Within PET-OMat-S (machine-learned potential), Ti2NbN3 [I4/mmm, No. 139] is found to have a unit cell volume (12 atoms) of 121.8 Å³.
Within DFT-r2SCAN, cubic Ag2O [Pn-3m] is found to have a unit cell volume (6 atoms) of 107.4 Å³.
Within r²SCAN+rVV10, AgSb4Te4F30 [I-4, No. 82] is found to have a cell volume (78 atoms) of 1373 Å³.
Within r²SCAN+rVV10, MnNi7 [Fm-3m, No. 225] is found to have a unit cell volume of 342.8 Å³, a number of atoms in the cell of 32 and a volume per atom of 10.71 Å³.
Within DFT-r2SCAN, Ba3Cu2Mn4S8 [C2/m, No. 12] is found to have a unit cell volume of 792.9 Å³ and a number of formula units Z of 2.
Within DFT-r2SCAN, Ti3Ta2N6 [C2/m] is found to have a unit-cell volume (Z = 2) of 229.7 Å³.
NbZrN2 [C2/m] was studied in DFT-PBEsol, where its cell volume V equals 266.7 Å³ and its number of formula units Z equals 6.
ZrRuSi [P-62m, No. 189] was studied in PET-MAD-S 1.6 (machine-learned potential), where its conventional cell volume (Z = 3) equals 142.7 Å³.